Simulation summary

ZrRuFeSn in #216 was studied in SevenNet-0 (machine-learned potential), where its unit cell volume (Z = 4) equals 261.0 Å³.
PbHfO3 in #160 was studied in r2SCAN, where its unit cell volume (hexagonal axes) equals 214.0 Å³ and its number of formula units Z equals 3.
Mg3Rh2Au in #65 was studied in r²SCAN+rVV10, where its unit cell volume equals 183.1 Å³, its number of atoms in the cell equals 12 and its volume per atom equals 15.26 Å³.
Within r2SCAN, CaAl5P3 in R3m is found to have a unit cell volume (hexagonal axes, Z = 3) of 592.6 Å³ and a volume per atom of 21.95 Å³.
Ba5Pb3 in #140 was studied in r²SCAN+rVV10, where its unit cell volume equals 1413 Å³ and its number of formula units Z equals 4.
Within MACE-MPA-0 (machine-learned potential), KNaUCl6 in #8 is found to have a unit cell volume (Z = 2) of 642.4 Å³ and a volume per atom of 35.69 Å³.
Nb3AlC2 in #194 was studied in r²SCAN+SOC, where its unit cell volume (12 atoms) equals 161.3 Å³.
Pt9Al2Sn in #123 was studied in r2SCAN, where its unit cell volume equals 182.9 Å³, its number of formula units Z equals 1 and its volume per atom equals 15.24 Å³.
GaBi in #129 was studied in LDA, where its unit cell volume equals 103.1 Å³, its number of formula units Z equals 2 and its volume per atom equals 25.77 Å³.
Ge3NiP3 in #4 was studied in PBE, where its unit cell volume equals 494.8 Å³ and its number of atoms in the cell equals 28.
SrAuP in #63 was studied in r²SCAN+SOC, where its unit cell volume equals 276.1 Å³ and its number of formula units Z equals 4.
Po3TeCl4 in Cm was studied in optPBE-vdW, where its unit cell volume (16 atoms) equals 523.4 Å³.